M-LiO₈Ta₃, Li monovacancy, growth conditions most conducive to defect formation; r2SCAN with HSE06 band edges (remark: further charges may be stable); defect formation energy ΔHD,q (q = -1, EF = EV): 3.32 eV
diamond-cubic Ge [Fd-3m], Cd on Ge's site, in the growth that favours it most; r2SCAN with HSE06 band edges (remark: further charges may be stable); defect formation energy ΔHD,q (q = 0, EF = EV): 1.73 eV; defect formation energy ΔHD,q (q = -1, EF = EV): 1.92 eV; defect formation energy ΔHD,q (q = -2, EF = EV): 2.32 eV
2H-molybdenum diselenide, W at the Mo position, growth conditions most conducive to defect formation; r2SCAN+rVV10 with HSE06 band edges (remark: further charges may be stable); defect formation energy ΔHD,q (q = 0, EF = EV): 0.01 eV
GeP₄SiZn₂ [I4̄], Ge monovacancy, growth conditions most conducive to defect formation; r2SCAN with HSE06 band edges (remark: further charges may be stable); defect formation energy ΔHD,q (q = +2, EF = EV): 1.40 eV; defect formation energy ΔHD,q (q = +1, EF = EV): 1.82 eV; defect formation energy ΔHD,q (q = 0, EF = EV): 2.57 eV; defect formation energy ΔHD,q (q = -1, EF = EV): 4.63 eV; defect formation energy ΔHD,q (q = -2, EF = EV): 5.87 eV; defect formation energy ΔHD,q (q = -3, EF = EV): 7.45 eV
InLaS₃ [Pnma], S-on-In antisite defect, growth conditions most conducive to defect formation; r2SCAN with HSE06 band edges (remark: further charges may be stable); defect formation energy ΔHD,q (q = +3, EF = EV): 1.05 eV; defect formation energy ΔHD,q (q = +2, EF = EV): 0.46 eV; defect formation energy ΔHD,q (q = +1, EF = EV): 0.64 eV
phenacite-type germanium nitride, Si at the N position, 6h site at (0.33, 0.3, 0.25), in equilibrium with the host's decomposition products; r2SCAN with HSE06 band edges; defect formation energy ΔHD,q (q = +2, EF = EV): 2.65 eV; defect formation energy ΔHD,q (q = +1, EF = EV): 3.90 eV; defect formation energy ΔHD,q (q = 0, EF = EV): 6.79 eV; defect formation energy ΔHD,q (q = -1, EF = EV): 10.03 eV
MgZnSeS [R3m], Mg vacancy, in the growth that favours it most; r2SCAN with HSE06 band edges; defect formation energy ΔHD,q (q = +3, EF = EV): 2.14 eV; defect formation energy ΔHD,q (q = +2, EF = EV): 1.62 eV; defect formation energy ΔHD,q (q = +1, EF = EV): 2.75 eV; defect formation energy ΔHD,q (q = 0, EF = EV): 3.00 eV; defect formation energy ΔHD,q (q = -1, EF = EV): 3.11 eV; defect formation energy ΔHD,q (q = -2, EF = EV): 4.56 eV
kesterite Ag₂Se₄SiZn, Si monovacancy, growth conditions most conducive to defect formation; r2SCAN with HSE06 band edges (remark: further charges may be stable); defect formation energy ΔHD,q (q = +2, EF = EV): 0.98 eV; defect formation energy ΔHD,q (q = +1, EF = EV): 1.54 eV; defect formation energy ΔHD,q (q = 0, EF = EV): 2.18 eV; defect formation energy ΔHD,q (q = -1, EF = EV): 3.39 eV; defect formation energy ΔHD,q (q = -2, EF = EV): 4.73 eV; defect formation energy ΔHD,q (q = -3, EF = EV): 6.41 eV
chalcopyrite zinc germanium phosphide [I4̄2d], Zn monovacancy, growth conditions most conducive to defect formation; r2SCAN with HSE06 band edges (remark: further charges may be stable); defect formation energy ΔHD,q (q = +1, EF = EV): 1.95 eV; defect formation energy ΔHD,q (q = 0, EF = EV): 2.48 eV; defect formation energy ΔHD,q (q = -2, EF = EV): 3.29 eV
FNa₅O₁₆Pr₄Si₄ [I4̄], Al at the Si position, growth conditions most conducive to defect formation; r2SCAN with HSE06 band edges; defect formation energy ΔHD,q (q = 0, EF = EV): 1.93 eV; defect formation energy ΔHD,q (q = -1, EF = EV): 3.25 eV
rhombohedral aluminum carbide, C-on-Al antisite defect, 6c site at fractional coordinates (0, 0, 0.13), growth optimized for forming this defect; r2SCAN with HSE06 band edges; defect formation energy ΔHD,q (q = +1, EF = EV): 2.80 eV; defect formation energy ΔHD,q (q = 0, EF = EV): 4.73 eV; defect formation energy ΔHD,q (q = -1, EF = EV): 7.38 eV
Ba₂Bi₂Zn [Ibam], K at the Ba position, growth conditions most conducive to defect formation; r2SCAN+rVV10 with HSE06 band edges; defect formation energy ΔHD,q (q = 0, EF = EV): 0.29 eV; defect formation energy ΔHD,q (q = -1, EF = EV): 0.30 eV
AlCuHg₂S₄ [I4̄], Sm at the Hg position, 2c site at fractional coordinates (0, 0.5, 0.25), growth optimized for forming this defect; r2SCAN with HSE06 band edges; defect formation energy ΔHD,q (q = +1, EF = EV): 0.21 eV; defect formation energy ΔHD,q (q = 0, EF = EV): 1.54 eV; defect formation energy ΔHD,q (q = -1, EF = EV): 3.59 eV
HfO₈Zr₃ [P1], native Hf interstitial, growth conditions most conducive to defect formation; r2SCAN with HSE06 band edges (remark: further charges may be stable); defect formation energy ΔHD,q (q = +4, EF = EV): -9.72 eV; defect formation energy ΔHD,q (q = +3, EF = EV): -5.97 eV
Ga2Si2O7 [P21/c], Ga vacancy, in the growth that favours it most; r2SCAN with HSE06 band edges; defect formation energy ΔHD,q (q = +2, EF = EV): 3.18 eV; defect formation energy ΔHD,q (q = +1, EF = EV): 4.25 eV; defect formation energy ΔHD,q (q = 0, EF = EV): 6.51 eV; defect formation energy ΔHD,q (q = -1, EF = EV): 8.61 eV; defect formation energy ΔHD,q (q = -2, EF = EV): 10.20 eV; defect formation energy ΔHD,q (q = -3, EF = EV): 13.46 eV
pentafluorophenylsilver [Cmcm], H in an interstitial position, growth conditions most conducive to defect formation; r2SCAN+rVV10 with HSE06 band edges; defect formation energy ΔHD,q (q = +1, EF = EV): 1.35 eV; defect formation energy ΔHD,q (q = 0, EF = EV): 1.81 eV; defect formation energy ΔHD,q (q = -1, EF = EV): 4.26 eV
Cd₄SeTe₃ [Pmm2], native Te interstitial, growth conditions most conducive to defect formation; r2SCAN+rVV10 with HSE06 band edges; defect formation energy ΔHD,q (q = +2, EF = EV): 1.25 eV; defect formation energy ΔHD,q (q = +1, EF = EV): 1.33 eV; defect formation energy ΔHD,q (q = 0, EF = EV): 1.50 eV
GaPS₃Se [P1], F at the Se position, growth conditions most conducive to defect formation; r2SCAN with HSE06 band edges; defect formation energy ΔHD,q (q = +1, EF = EV): -0.30 eV; defect formation energy ΔHD,q (q = 0, EF = EV): 1.38 eV; defect formation energy ΔHD,q (q = -1, EF = EV): 2.84 eV
AgCoO2 [P63/mmc], Co vacancy, in the growth that favours it most; r2SCAN with HSE06 band edges; defect formation energy ΔHD,q (q = -2, EF = EV): 6.84 eV; defect formation energy ΔHD,q (q = -3, EF = EV): 8.97 eV